When the (111) GaAg₂Mg surface in Fm-3m, cubic (terminated by a half-occupied layer of Mg over Ag) is calculated with r²SCAN, the surface energy per unit area is 0.98 J m-2.
When Rb2CsIrO6 in Fm-3m is calculated with DFT-LDA, the conduction-band effective mass is 0.97 m_e.
We ran r²SCAN on a random mixed crystal of Al₀.₂₅Ir₀.₇₅F₃ in R-3c, rhombohedral and found that its mean nearest-neighbour Al–F distance is 1.82 Å and its mean nearest-neighbour Ir–F distance is 2.01 Å.
When Al₉TaSc₂ in P4/mmm, tetragonal is calculated with r²SCAN, the unscreened plasma energy of the conduction electrons is 5.52 eV, the lowest plasmon excitation energy is 16.29 eV, the −Re(ε)/Im(ε) at a wavelength of 633 nm is 0.17, the solar absorptivity of the opaque material is 37 %, the visible transmittance T_vis at a film thickness of 10 nm is 23 % and the hyperbolic bandwidth is 0.00 eV.
When Tc₂CaBa₂N₆ in C2/m, monoclinic is calculated with r²SCAN, the m_e*[001] is 0.70 m_e, the m_e* along b is 1.4 m_e and the effective electron mass along a* is 13 m_e.
We ran HSE on Ti₂Ca₅N₆ in P-1, triclinic and found that its calculated band gap is 2.87 eV.
We ran r²SCAN on In₃Zn₄AgLa₂ in P-4m2, tetragonal and found that its crystal density is 7.36 g/cm³.
We ran r²SCAN+rVV10 shifted to the HSE06 gap on C₈H₁₈N₂NiO₆ in P2₁, monoclinic and found that its long-wavelength refractive index is 1.58, its electronic contribution to the dielectric constant is 2.50, its real part of the complex refractive index at 589 nm is 1.59, its zero-frequency electronic birefringence Δn(0) is 0.031, its refractive-index anisotropy at 589 nm is 0.033 and its constringence is 77.
We ran r²SCAN+rVV10 on SnAg₃Y₃Se₈ in R-3m, rhombohedral and found that its electric field gradient V_zz at Ag is 0.96 ×10²¹ V/m², its electric field gradient asymmetry η at the silver nucleus is 0.67, its electric field gradient V_zz at Y is 2.66 ×10²¹ V/m², its electric field gradient asymmetry η at the yttrium nucleus is 0.46, its electric field gradient V_zz at Sn is -2.67 ×10²¹ V/m² and its electric field gradient asymmetry η at the tin nucleus is 0.00.
We ran r²SCAN+rVV10 on PrK₂Br₅ in Pnma, orthorhombic and found that its single-crystal elastic constant C11 is 29.3 GPa, its single-crystal elastic constant C12 is 15.6 GPa, its single-crystal elastic constant C13 is 10.6 GPa, its single-crystal elastic constant C22 is 45.2 GPa, its single-crystal elastic constant C23 is 17.6 GPa and its single-crystal elastic constant C33 is 34.6 GPa.
When Ga3TeSe2 in Cm is calculated with rVV10, the lowest q = 0 optical phonon frequency ν_opt (minus sign if imaginary) is 45.77 cm⁻¹.
We ran DD-r²SCANH on the Sb_Ge defect in Cs₂GeP₂ in Ibam, orthorhombic (1 in 6) and found that its calculated energy gap between occupied and unoccupied states is 1.131 eV, its net spin magnetisation per cell is 1 μB and its largest single-site spin moment (m_max) is 0.125 μB.
We ran r²SCAN+rVV10 on the (10-14) SnBiSe₂ surface in R-3m, rhombohedral and found that its surface energy per unit area is 0.05 J m-2.
When MgSe₂O₅ in Pbcn, orthorhombic is calculated with r²SCAN, the wavenumber ν̃ of the most intense IR line is 749 cm⁻¹, the integrated intensity of the strongest infrared absorption band is 782 km/mol, the total IR intensity is 5055 km/mol and the max. polar LO freq. is 911 cm⁻¹.
We ran r²SCAN on Ga₄NiLu in Cmcm, orthorhombic and found that its Ni quadrupolar coupling magnitude is 6.66 MHz and its highest zero-field quadrupole resonance frequency of the Ni nuclei is 3.46 MHz.
When the TiSi₂(010) [Cmcm]/cubic PrN(100) interface is calculated with r²SCAN+rVV10, the closest atomic contact across the interface is 1.96 Å and the interfacial dipole is 0.942 eV.